| Crystal | Space group | Functional | Remark | Mean altermagnetic splitting in HSE06 [eV] |
|---|---|---|---|---|
| MnO2 | Pbcn | a study of an altermagnet's splitting in HSE06 (with r2SCAN+U's k-mesh correction) | from a coarse k-mesh | 0.057 |
| RbMn₂I₅ | C2 | a study of an altermagnet's splitting in HSE06 (with r2SCAN's k-mesh correction) | - | 0.052 |
| Cu(OH)F (copper hydroxide fluoride) | P2₁/c | a test of r2SCAN's magnetic order (no splitting calculated) | - | 0.000 |
| FeF₃ (iron trifluoride) | Pm3̄m | a test of r2SCAN+U's magnetic order (no splitting calculated) | - | 0.000 |
| CrTiSiO5 | C2 | a test of r2SCAN+U's magnetic order (no splitting calculated) | - | 0.000 |
| LiCr2O4 | C2/c | a test of r2SCAN+U's magnetic order (no splitting calculated) | - | 0.000 |
| Ba₂Ni₃O₅ | I4̄m2 | a study of an altermagnet's splitting in HSE06 (with r2SCAN's k-mesh correction) | - | 0.040 |
| MnCl₂ (manganese chloride) | Pnma | a study of an altermagnet's splitting in HSE06 (with r2SCAN+U+rVV10's k-mesh correction) | - | 0.007 |
| CsMnCrF₆ | P4₁22 | a study of an altermagnet's splitting in HSE06 (with r2SCAN+U's k-mesh correction) | from a coarse k-mesh | 0.026 |
| NiRe₂O₆ | P4₂/mnm | a test of r2SCAN's magnetic order (no splitting calculated) | - | 0.000 |
| Ca₂CuFeO₃S | P4/nmm | a test of r2SCAN's magnetic order (no splitting calculated) | - | 0.000 |
| Ba₂Mn₂Sb₂O | P6₃/mmc | a test of r2SCAN+rVV10's magnetic order (no splitting calculated) | - | 0.000 |